crystal & space group & method & result \\
\hline
Y4AsS3 & I4/mmm & r²SCAN & N_4d(E$_F$) of Y in states/(eV·Y atom) 0.68; N_4s(E$_F$) of As in states/(eV·As atom) 0.006; N_4p(E$_F$) of As in states/(eV·As atom) 0.10; N_3p(E$_F$) of S in states/(eV·S atom) 0.069 \\
TlMo$_3$Se$_3$ & P6$_3$/m & r²SCAN+rVV10 & N_6s(E$_F$) of Tl in states/(eV·Tl atom) 0.00; N_6p(E$_F$) of Tl in states/(eV·Tl atom) 0.005; N_4d(E$_F$) of Mo in states/(eV·Mo atom) 0.030; N_4p(E$_F$) of Se in states/(eV·Se atom) 0.004 \\